Simulation summary

Ti2TaRu3 intermetallic [No. 123]; PET-OMAD-S (machine-learned potential); unit cell volume 87.49 Å³; number of atoms in the cell 6
NbMnAl intermetallic [No. 194]; MACE-MPA-0 (machine-learned potential); unit-cell volume 91.36 Å³; number of atoms in the cell 6; volume per atom 15.23 Å³
Cs3NbF8 (cesium niobium fluoride) [No. 121]; DFT (r2SCAN); cell volume 464.2 Å³; number of formula units Z 2
CdSiPAs [No. 24]; DFT (r2SCAN); cell volume V 360.6 Å³; number of formula units Z 4
HfSn3O8 (hafnium tin oxide) [No. 65]; SevenNet-0 (machine-learned potential); cell volume V 303.5 Å³; number of formula units Z 2
ZnPtO3 (zinc platinum oxide) [No. 148]; DFT (r2SCAN); unit-cell volume (hexagonal axes, Z = 6) 325.5 Å³
Mg3Ir2PtIn3 intermetallic [No. 189]; DFT (r2SCAN); volume of the unit cell (9 atoms) 159.2 Å³; volume per atom 17.69 Å³
BaAgAuS2 (barium silver gold sulfide) [No. 67]; DFT (r2SCAN); unit cell volume (Z = 4) 467.4 Å³
ZrPt2S2Se4 [Cm]; rVV10; unit-cell volume (Z = 2) 404.7 Å³
Heusler Co2MnSb; r2SCAN+rVV10; unit-cell volume 211.0 Å³; number of formula units Z 4
chalcopyrite BeGeP2; PET-OMat-S (machine-learned potential); unit cell volume (Z = 4) 283.8 Å³
Rb2PdAs2 (rubidium palladium arsenide) [No. 63]; HSEsol; cell volume (20 atoms) 600.8 Å³